Calculated properties

Q: What does r²SCAN give for Zr4Ir7Ge6 [Im-3m]?
A: The ΔEf is -0.84 eV atom⁻¹.

Task: estimate the GGA-PBE result for Co3Zn2Sn [No. 164].
Answer: ΔEf 0.00 eV atom⁻¹

Task: estimate the r2SCAN+D3(BJ) result for C2HgN2Te2 [C2/m].
Answer: ΔEf 0.45 eV atom⁻¹

Task: estimate the r2SCAN+rVV10 result for Rb3CeAc2S6 [No. 12].
Answer: ΔEf -2.16 eV atom⁻¹

Q: What does r2SCAN+rVV10 give for CaTl3 [No. 221]?
A: The ΔEf is -0.30 eV atom⁻¹.

Q: What does r²SCAN give for HfNb2Al4 [I4/mmm]?
A: The ΔEf is -0.41 eV atom⁻¹.

Q: What does r²SCAN give for MgP2 [No. 33]?
A: The ΔEf is -0.48 eV atom⁻¹.

Q: What does r²SCAN give for Sr2Sc2O5 [No. 123]?
A: The ΔEf is -3.41 eV atom⁻¹.

Task: estimate the r2SCAN+U result for SnMo5O8 [No. 14].
Answer: ΔEf -1.57 eV atom⁻¹

Task: estimate the r2SCAN+rVV10 result for Rb3LaU2Te6 [No. 12].
Answer: ΔEf -1.41 eV atom⁻¹

Q: What does r²SCAN give for BSi2As [No. 122]?
A: The ΔEf is -0.09 eV atom⁻¹.

Task: estimate the PET-OMAD-S (machine-learned potential) result for BaCu2P2 [No. 139].
Answer: ΔEf -0.57 eV atom⁻¹